Computed values

Sr₃Pd₂Ga₃ [Cmcm, no. 63] by DFT-r2SCAN -> density of electronic states at ε_F 0.47 per eV per atom
La12InGe5 [Immm] by DFT-r2SCAN -> density of electronic states at ε_F 0.83 per eV per atom
FeNiPd [I4mm, no. 107] by DFT-r2SCAN -> density of electronic states at ε_F 0.65 per eV per atom
Cu₅Ge₂S₇ [Cc, no. 9] by DFT-r2SCAN -> density of electronic states at ε_F 0.42 per eV per atom
La₂IrPd₃Ga₄ [P4̄m2, no. 115] by DFT-r2SCAN -> density of electronic states at ε_F 0.64 per eV per atom
ScPd₅Cu₂ [Pbam, no. 55] by DFT-r2SCAN -> density of electronic states at ε_F 0.25 per eV per atom
YIr₂Al₂ [P4/nmm, no. 129] by DFT-r2SCAN -> density of electronic states at ε_F 0.41 per eV per atom
Sc₂AgAu₂ [P4/mbm, no. 127] by DFT-r2SCAN -> density of electronic states at ε_F 0.57 per eV per atom
Li₃PaPu₂Se₆ [C2/m, no. 12] by DFT-r2SCAN -> density of electronic states at ε_F 0.70 per eV per atom
CoPd4Pt [C2/m] by DFT-r2SCAN -> density of electronic states at ε_F 0.84 per eV per atom
D024 ZrPt₃ by DFT-r2SCAN -> density of electronic states at ε_F 0.11 per eV per atom
Ba₃MgGa [Cmcm, no. 63] by r²SCAN+rVV10 -> density of electronic states at ε_F 0.62 per eV per atom
MgNi₅B₂ [Immm, no. 71] by DFT-r2SCAN -> density of electronic states at ε_F 0.44 per eV per atom
ordered K₀.₅Na₁.₅ZnGe [Pm, no. 6] by DFT-r2SCAN -> density of electronic states at ε_F 0.022 per eV per atom
Zr₂V₄Al₃N₃ [C2/c, no. 15] by DFT-r2SCAN -> density of electronic states at ε_F 0.51 per eV per atom
monoclinic Nb₆C₅ by DFT-r2SCAN -> density of electronic states at ε_F 0.36 per eV per atom
VW₂Mo [Fm3̄m, no. 225] by DFT-r2SCAN -> density of electronic states at ε_F 0.42 per eV per atom
Ca2Pd3Al5 [Ibam] by DFT-r2SCAN -> density of electronic states at ε_F 0.41 per eV per atom
NbVW4 [P4/mmm] by DFT-r2SCAN -> density of electronic states at ε_F 0.37 per eV per atom
Hf₂Al₆Ge [C2/m, no. 12] by DFT-r2SCAN -> density of electronic states at ε_F 0.43 per eV per atom
La₁₁Mg₉Co₄ [Cmmm, no. 65] by DFT-r2SCAN -> density of electronic states at ε_F 0.71 per eV per atom
La3SnC [P-1] by DFT-r2SCAN -> density of electronic states at ε_F 0.66 per eV per atom
TlCu2MnS4 [I-42m] by DFT-r2SCAN -> density of electronic states at ε_F 0.37 per eV per atom
Nb₂Ni₃Zn [Fmmm, no. 69] by DFT-r2SCAN -> density of electronic states at ε_F 0.66 per eV per atom
Ca₂Ir₂Sn [C2/c, no. 15] by DFT-r2SCAN -> density of electronic states at ε_F 0.18 per eV per atom
IrGaB [Cmcm] by DFT-r2SCAN -> density of electronic states at ε_F 0.28 per eV per atom
Ag₅Au₂Zn [Pbam, no. 55] by DFT-r2SCAN -> density of electronic states at ε_F 0.28 per eV per atom
ordered La₃In₀.₅Ga₀.₅ [P4/mmm, no. 123] by DFT-r2SCAN -> density of electronic states at ε_F 1.29 per eV per atom
La8IrGe2 [C2/m] by DFT-r2SCAN -> density of electronic states at ε_F 0.80 per eV per atom
FePt9Sn2 [P4/mmm] by DFT-r2SCAN -> density of electronic states at ε_F 0.44 per eV per atom
A15 Mo₃Sn [Pm3̄n, no. 223] by DFT-r2SCAN -> density of electronic states at ε_F 0.55 per eV per atom
ScHf₃Fe₄ [R3̄m, no. 166] by DFT-r2SCAN -> density of electronic states at ε_F 0.25 per eV per atom